Calculated properties

Within HSE06, InAl4Sb2P3 (space group Cm) is found to have a unit cell volume (20 atoms) of 492.8 Å³.
Within r2SCAN+D3(BJ), trigonal YScAlN3 (space group P3m1) is found to have a unit-cell volume of 67.63 Å³ and a number of formula units Z of 1.
Si3GeO8 (space group P1) was studied in PBEsol, where its unit cell volume (12 atoms) equals 211.6 Å³.
orthorhombic NpRhIr2B2 (space group Cmmm) was studied in r2SCAN, where its unit-cell volume equals 161.3 Å³ and its number of atoms in the cell equals 12.
monoclinic NiV5Se8 (space group P21/m) was studied in PBEsol, where its cell volume equals 513.2 Å³ and its number of formula units Z equals 2.
Within PBEsol, trigonal BaOsSbO6 (space group P312) is found to have a cell volume V of 139.6 Å³ and a number of atoms in the cell of 9.
Within LDA, silicon is found to have a volume of the unit cell of 156.5 Å³ and a number of atoms in the cell of 8.
rhombohedral SrInB2O6 (space group R-3) was studied in PBEsol, where its unit cell volume (hexagonal axes, 30 atoms) equals 371.2 Å³ and its volume per atom equals 12.37 Å³.
Within PET-MAD-S 1.6 (machine-learned potential), trigonal Al2GaP2As (space group P3m1) is found to have a unit cell volume of 127.4 Å³ and a number of formula units Z of 1.
Within rSCAN, B1 potassium iodide is found to have a volume of the unit cell (Z = 4) of 357.5 Å³.
Within r2SCAN, monoclinic NaNi12Zn2In25 (space group P2) is found to have a unit-cell volume of 762.8 Å³ and a number of formula units Z of 1.
Within r2SCAN, tetragonal Li3MgPt2Sb2 (space group I-42d) is found to have a volume of the conventional unit cell of 524.5 Å³, a number of formula units Z of 4 and a volume per atom of 16.39 Å³.